Computed values

compound  space group  functional  result
Cu3Zn2  C2/m  r2SCAN  mean Bader charge (Cu) -0.12 e; mean Bader charge (Zn) 0.18 e
W3Te2S4  P3m1  r²SCAN+rVV10  mean Bader charge (W) 1.20 e; mean Bader charge (Te) -0.30 e; mean Bader charge (S) -0.75 e
Zr4AlGeC2  P-6m2  r2SCAN  mean Bader charge (Zr) 1.62 e; mean Bader charge (Al) -0.97 e; mean Bader charge (Ge) -1.15 e; mean Bader charge (C) -2.19 e
ScPd6Si4  P-6m2  r2SCAN  mean Bader charge (Sc) 1.64 e; mean Bader charge (Pd) -0.63 e; mean Bader charge (Si) 0.54 e